First-principles data

Within r²SCAN+rVV10, Sr3GdSb3 (strontium gadolinium antimonide) (Cc, #9) is found to have a hole mass (at 11° from a) of 0.32 m_e, a hole mass (along b) of 0.37 m_e and a hole mass (at 11° from the normal to the ab plane) of 0.39 m_e.